Calculated properties

ZnGaSe<sub>2</sub> in No. 36 was studied in r2SCAN+rVV10, where its magnetic moment per formula unit equals 0.00 μB.
B6 O12 Tc1 in P$\bar{1}$, No. 2 was studied in r2SCAN+rVV10 (remark: the magnetic order is undecided), where its magnetic moment per formula unit equals 1.00 μB.
Within DFT-PBEsol, NaLiNi4O6 in P-3m1 (remark: another spin order may be lower) is found to have a magnetic moment per formula unit of 5.99 μB.
Within DFT (r2SCAN), Ge3 K2 Li1 Rb1 Si1 in P212121 is found to have a magnetic moment per formula unit of 0.00 μB.
KSn<sub>30</sub>MoSe<sub>32</sub> in No. 1 was studied in r2SCAN+rVV10 (remark: the magnetic order is undecided), where its magnetic moment per formula unit equals 3.00 μB.
MgCuAs in No. 146 was studied in DFT (r2SCAN), where its magnetic moment per formula unit equals 0.00 μB.
Within DFT (LDA), Mn3Pt2PdNi2 in Pmmm (remark: another spin order may be lower) is found to have a magnetic moment per formula unit of 12.40 μB.
Within r2SCAN+rVV10, C<sub>3</sub>O<sub>6</sub>N<sub>8</sub> in No. 18 is found to have a magnetic moment per formula unit of 0.00 μB.
TiNb<sub>2</sub>Mo in No. 71 was studied in DFT (r2SCAN), where its magnetic moment per formula unit equals 0.00 μB.
LaY2Ge6 in P42/nmc was studied in DFT (r2SCAN), where its magnetic moment per formula unit equals 0.00 μB.
Within DFT (r2SCAN), CuScS<sub>2</sub> in No. 156 is found to have a magnetic moment per formula unit of 0.00 μB.
Fe6Co2MnNi in P4mm was studied in mBEEF (remark: another spin order may be lower), where its magnetic moment per formula unit equals 21.76 μB.